DFT results

When CuCo2MnGe2 (P-3m1) is calculated with PET-OMat-S (machine-learned potential), the conventional cell volume is 74.69 Å³ and the number of formula units Z is 1.
When TlIn (Imma) is calculated with PET-MAD-S 1.6 (machine-learned potential), the conventional cell volume (16 atoms) is 453.2 Å³.
We ran r²SCAN+rVV10 on In2SeS (P3m1) and found that its volume of the conventional unit cell (4 atoms) is 128.7 Å³ and its volume per atom is 32.18 Å³.
We ran GFN1-xTB (tight binding) on W2S3Se (Pmc21) and found that its unit-cell volume (12 atoms) is 209.2 Å³.
We ran DFT (PBE) on Ba2Ge (P42/mnm) and found that its unit cell volume is 307.8 Å³, its number of atoms in the cell is 6 and its volume per atom is 51.30 Å³.
When Mn2PtPd5 (P4/mmm) is calculated with DFT (PBEsol), the conventional cell volume (Z = 1) is 114.4 Å³.
When Ca3LaTi4O12 (Pm) is calculated with r²SCAN+U, the volume of the conventional unit cell (20 atoms) is 230.2 Å³.
When Pb3SnS4 (C2/m) is calculated with AM05, the unit-cell volume is 404.7 Å³ and the number of atoms in the cell is 16.
When Rb4ZnSbCl3 (Pmn21) is calculated with HSE06 hybrid DFT, the conventional cell volume (Z = 2) is 664.4 Å³.
When ZrNbC2 (P4/mmm) is calculated with DFT (PBE), the unit cell volume is 48.35 Å³ and the number of atoms in the cell is 4.
We ran optB88-vdW on PdTe (Fm-3m) and found that its unit cell volume (8 atoms) is 182.2 Å³.
We ran optB86b-vdW on HoIr (Pm-3m) and found that its unit cell volume is 38.70 Å³ and its number of atoms in the cell is 2.
We ran HSE06 hybrid DFT on Rb3AgNb4(PO4)8 (P1) and found that its unit cell volume (Z = 1) is 795.8 Å³.
We ran DFT (PBEsol) on Sr3Ge2O7 (I4/mmm) and found that its unit cell volume (24 atoms) is 291.2 Å³.
We ran PET-MAD-S 1.6 (machine-learned potential) on Cd5S3Te2 (R3m) and found that its volume of the conventional unit cell (hexagonal axes, 30 atoms) is 868.4 Å³ and its volume per atom is 28.95 Å³.
We ran optB88-vdW on Fe2NiGa inverse Heusler alloy and found that its unit cell volume (Z = 4) is 189.0 Å³.
When CoPd5Si3 (I-4m2) is calculated with HSE06 hybrid DFT, the volume of the unit cell is 261.7 Å³ and the number of formula units Z is 2.
When La6Bi3PSe2 (C2/m) is calculated with HSE06 hybrid DFT, the unit-cell volume is 768.3 Å³ and the number of atoms in the cell is 24.
We ran AM05 on Ti5VC3N3 (P3m1) and found that its unit-cell volume is 113.0 Å³ and its number of atoms in the cell is 12.
We ran DFT (PBEsol) on Ti2TaZn (P4/mmm) and found that its unit cell volume is 64.00 Å³, its number of formula units Z is 1 and its volume per atom is 16.00 Å³.
When KCo2P2 (I4/mmm) is calculated with r²SCAN+rVV10, the unit cell volume (10 atoms) is 171.7 Å³.
We ran DFT (PBEsol) on Ti6SiSn2 (P-62m) and found that its unit cell volume (9 atoms) is 157.0 Å³.
We ran PET-OMat-S (machine-learned potential) on Fe2P-type CoNiP and found that its cell volume V is 97.14 Å³ and its number of formula units Z is 3.
We ran PET-MAD-S 1.6 (machine-learned potential) on B2 AgLa and found that its unit cell volume (Z = 1) is 54.69 Å³.
We ran r2SCAN meta-GGA on TaMo3O8 (P1) and found that its volume of the conventional unit cell is 134.4 Å³ and its number of formula units Z is 1.
When Sn4C2TeSe (P-6m2) is calculated with PET-OMAD-S (machine-learned potential), the cell volume (8 atoms) is 158.6 Å³ and the volume per atom is 19.82 Å³.
We ran MS2 on cubic CsCdCl3 and found that its cell volume (Z = 1) is 146.1 Å³.
We ran DFT (PBEsol) on BaSrZr2O6 (P4/mmm) and found that its unit cell volume is 144.2 Å³ and its number of formula units Z is 1.
We ran rVV10 on C18H12Br4 (P-1) and found that its conventional cell volume is 424.7 Å³ and its number of atoms in the cell is 34.
We ran r2SCAN meta-GGA on NiZnGe (Pmmm) and found that its unit cell volume is 44.38 Å³ and its number of atoms in the cell is 3.
When Sr4N2BrI (R-3m) is calculated with HISS, the cell volume (hexagonal axes) is 610.8 Å³ and the number of formula units Z is 3.
We ran r2SCAN meta-GGA on tetragonal LaC2 and found that its unit cell volume is 102.8 Å³ and its number of atoms in the cell is 6.